Simulation summary

crystal & space group & system & method & longest Cd bond length in the first coordination shell [angstrom] & volumetric change [%] \\
\hline
Ba$_2$Cu$_2$Cd$_2$Te$_5$ & P1 & pressure: 1.5 GPa & HSE06 hybrid DFT & 3.105 & -4.560 \\